DFT results

According to PBEsol, EuSe2 (No. 140) has a conventional cell volume (12 atoms) of 292.2 Å³.
According to PBEsol, ZrO2 (No. 62) has a conventional cell volume of 141.5 Å³ and a number of atoms in the cell of 12.
At the r2SCAN+rVV10 level, Ga2AlTe3 (No. 12) shows a conventional cell volume of 740.4 Å³ and a number of formula units Z of 4.
At the GFN1-xTB (tight binding) level, hcp Pd (P63/mmc) shows a conventional cell volume (2 atoms) of 31.80 Å³.
According to PBEsol, RuPt2Al3 (No. 10) has a conventional cell volume of 82.65 Å³, a number of atoms in the cell of 6 and a volume per atom of 13.77 Å³.
At the r2SCAN level, RbLi(NO3)2 (P212121) shows a conventional cell volume of 566.4 Å³ and a number of atoms in the cell of 40.
At the r2SCAN+rVV10 level, KLiPbCl6 (No. 149) shows a conventional cell volume (9 atoms) of 251.7 Å³.
According to rev-vdW-DF2, Sn2OF2 (No. 12) has a conventional cell volume of 373.5 Å³ and a number of atoms in the cell of 20.
According to PET-OMat-S+D3(BJ) (machine-learned potential), SnPt3S4Se4 (No. 8) has a conventional cell volume (24 atoms) of 488.0 Å³.
At the PET-OMat-S (machine-learned potential) level, SnPb3C2Ge2 (No. 156) shows a conventional cell volume (8 atoms) of 202.2 Å³.
According to r2SCAN, MoCo3 (No. 221) has a conventional cell volume of 45.20 Å³ and a number of formula units Z of 1.
According to r2SCAN, ordered MgTe0.5Se0.5 (No. 160) has a conventional cell volume (hexagonal axes, 12 atoms) of 358.8 Å³.
According to SevenNet-l3i5 (machine-learned potential), TaAgCu4 (No. 216) has a conventional cell volume (Z = 4) of 326.6 Å³ and a volume per atom of 13.61 Å³.
At the HSE12s level, Ti6AlSiC4 (No. 187) shows a conventional cell volume of 145.0 Å³ and a number of atoms in the cell of 12.
At the r2SCAN level, BaTi2GaO6 (No. 8) shows a conventional cell volume of 231.5 Å³ and a number of atoms in the cell of 20.
At the r2SCAN level, Sc4GaAl3N8 (No. 160) shows a conventional cell volume (hexagonal axes, 48 atoms) of 478.1 Å³.
At the PBE level, Pb2HfTiO6 (No. 25) shows a conventional cell volume of 139.3 Å³, a number of atoms in the cell of 10 and a volume per atom of 13.93 Å³.
According to r2SCAN, RbBiO3 (Fd-3m) has a conventional cell volume of 1380 Å³ and a number of atoms in the cell of 80.
According to r2SCAN, Ta4MoMn (No. 123) has a conventional cell volume (Z = 1) of 97.80 Å³ and a volume per atom of 16.30 Å³.
According to r2SCAN+rVV10, Ba2ZnP2 (No. 72) has a conventional cell volume of 564.8 Å³ and a number of atoms in the cell of 20.
According to LDA, Y2GaAlN4 (No. 65) has a conventional cell volume of 192.8 Å³, a number of formula units Z of 2 and a volume per atom of 12.05 Å³.
At the r2SCAN level, Ir2Si (No. 189) shows a conventional cell volume of 125.1 Å³ and a number of formula units Z of 3.
At the optB88-vdW level, NaSrInF6 (No. 149) shows a conventional cell volume (Z = 1) of 145.9 Å³ and a volume per atom of 16.21 Å³.
At the r2SCAN level, Ba2MgO3 (Immm) shows a conventional cell volume (Z = 2) of 211.8 Å³.
At the PBEsol level, CsKZn2P2 (No. 164) shows a conventional cell volume of 153.4 Å³, a number of formula units Z of 1 and a volume per atom of 25.56 Å³.
According to r2SCAN+rVV10, Rb3Cr2PuSe6 (No. 12) has a conventional cell volume (Z = 2) of 640.6 Å³.
According to r2SCAN, LaNi12B6 (No. 36) has a conventional cell volume (Z = 4) of 771.4 Å³.
At the rev-vdW-DF2 level, VWS3Se (No. 156) shows a conventional cell volume (6 atoms) of 108.7 Å³.
According to HSE06, LaY3O6 (No. 206) has a conventional cell volume of 1252 Å³ and a number of atoms in the cell of 80.
According to r2SCAN, Ti2N (No. 227) has a conventional cell volume of 592.8 Å³ and a number of formula units Z of 16.
According to r2SCAN+rVV10, RbBrCl2 (No. 62) has a conventional cell volume of 481.3 Å³ and a number of atoms in the cell of 16.
According to PBE, KCu2VS4 (No. 111) has a conventional cell volume (Z = 1) of 215.8 Å³.